Q: What does HSE06 + spin-orbit coupling give for electrons as charge carriers in sulvanite-type TaCu3S4 (P-43m, No. 215)?
A: The S (300 K, doping 1e+18 cm⁻³) is -637 μV/K, the S (300 K, doping 1e+19 cm⁻³) is -439 μV/K, the S (300 K, doping 1e+20 cm⁻³) is -245 μV/K and the S (300 K, doping 1e+21 cm⁻³) is -85 μV/K.

Q: What does HSE06 + spin-orbit coupling give for Pb2Se5 (P1, No. 1)?
A: The undoped Seebeck coefficient at 300 K in the density-of-states scattering model is -40 μV/K, the undoped Seebeck coefficient at 600 K in the density-of-states scattering model is -31 μV/K and the undoped Seebeck coefficient at 900 K in the density-of-states scattering model is -108 μV/K.

Task: estimate the r²SCAN result for BaCu2S2 (P-3m1).
Answer: magnitude of the Cu quadrupole coupling constant 8.77 MHz, maximum copper nuclear quadrupole resonance (NQR) frequency 4.38 MHz, zz component of the S electric-field-gradient tensor in its principal axis system -1.24 ×10²¹ V/m², asymmetry parameter of the electric field gradient at S 0.00, magnitude of the S quadrupole coupling constant 2.08 MHz and maximum sulfur nuclear quadrupole resonance (NQR) frequency 1.04 MHz

Task: estimate the r2SCAN+rVV10 result for BeLiRbTe2 (I-4m2, No. 119).
Answer: energy above hull (E_hull) 26 meV atom⁻¹, crystal binding energy relative to isolated atoms 3.18 eV atom⁻¹, ρ 4.39 g/cc and ΔHf (incl. SOC) -0.902 eV atom⁻¹

Task: estimate the r²SCAN result for Cr4LaC4 (I4/m, No. 87).
Answer: worst-axis ρ0λ 35.8 ×10⁻¹⁶ Ω m²

Q: What does HSE06+D3(BJ) give for WVS3Se (P3m1, No. 156)?
A: The density of electronic states g(E) within roughly 0.4 eV on either side of the Fermi level is 0.098 states/eV per atom, the spin polarisation in the vicinity of the Fermi level is -32.45 % and the largest single-site spin moment (m_max) is 1.036 μB.

Q: What does r²SCAN give for Al3Ni2Ca (P6/mmm, No. 191)?
A: The occupation n_3d per Ni atom is 9.0, the occupied Ni 3d band center relative to the Fermi level is -2.02 eV, the occupation n_3p per Al atom is 2.5 and the occupied Al 3p band center relative to the Fermi level is -3.27 eV.

Q: What does r²SCAN give for the V2Ga5/AlSb (001) contact?
A: The interface energy is 1.10 J m⁻².

Q: What does GGA-PBEsol give for La2SmO4Cl (P4/mmm, No. 123)?
A: The mean atomic volume is 18.1 Å3/atom.

Q: What does r2SCAN+U shifted to the HSE06 gap give for CoLi3Na2O4 (Pnnm, No. 58)?
A: The absorption threshold for vertical transitions at α = 1 μm⁻¹ is 3.62 eV, the calculated offset of the absorption onset above the band gap is 0.32 eV, the absorption threshold for vertical transitions at α = 10 μm⁻¹ is 3.85 eV, the 589 nm absorption coefficient due to k-conserving transitions is 0.00 per μm and the ideal solar conversion efficiency of a 0.5 micron thick PV cell without phonon-assisted absorption is 1.1 %.

Task: estimate the DD-RSH-CAM result for a vacant oxygen site (Va_O) in WV2O8 (Cm, No. 8) (site 2a at 0.0 0 0.62) (remark: further charges may be stable).
Answer: E(2+/+) - E_VBM 1.82 eV and E_CBM - E(2+/+) 1.92 eV

Task: estimate the r²SCAN result for Rh2ScSi (I4/mmm, No. 139).
Answer: zz component of the Sc electric-field-gradient tensor in its principal axis system -0.29 ×10²¹ V/m², asymmetry parameter of the electric field gradient at Sc 0.00, magnitude of the Sc quadrupole coupling constant 1.54 MHz, maximum scandium nuclear quadrupole resonance (NQR) frequency 0.330 MHz, zz component of the Rh electric-field-gradient tensor in its principal axis system 1.75 ×10²¹ V/m² and asymmetry parameter of the electric field gradient at Rh 0.00